crystal	space group	theory	result	experimental value
AgGaTeS	Pmm2, no. 25	HSE06 hybrid DFT	theoretical minimum direct energy gap 0.42 eV	-
KPtSbO4	Pnma, no. 62	r2SCAN meta-GGA	ΔEf -1.34 eV atom⁻¹	-
wurtzite ZnO	-	DFT (PBEsol)	a-axis lattice constant 3.238 Å; lattice constant c 5.225 Å; density 5.698 g cm⁻³; mean nearest-neighbour (NN) spacing 1.973 Å; d_min(Zn–first shell) 1.973 Å; longest Zn bond length in the first coordination shell 1.980 Å	a = 3.25, c = 5.21 Å (wurtzite, 300 K), density 5.6 g/cm³ (zincite)
KBa2Mn2Bi5	Ama2, no. 40	r2SCAN meta-GGA	largest local moment 4.35 μ_B; magnetization 0.00 T; magnitude of the spin polarisation of the Fermi-level density of states 3 %; energy of the lowest non-ferromagnetic order relative to the ferromagnetic state -233 meV per magnetic atom	-
YFe6Sn4Ge2	P6/mmm, no. 191	r2SCAN meta-GGA	average volume per atom 16.5 A^3/atom	-
Na3YF6	Fm-3m	r²SCAN+rVV10	average volume per atom 15.8 A^3/atom	-
B2 ScRu	Pm-3m	rev-vdW-DF2	theoretical energy gap 0.00 eV	-
CdHfCl6	P-31c, no. 163	the Bethe-Salpeter equation (on r²SCAN's bands)	total oscillator strength of the first bright excitonic transition 0.13 per nm³; exciton singlet–triplet splitting 292.5 meV; oscillator strength of the first bright exciton along its strongest polarization direction 0.2 per nm³; Eb^BSE (lowest singlet exciton) 1.342 eV; energy of the first bright exciton relative to the lowest singlet exciton 4 meV	-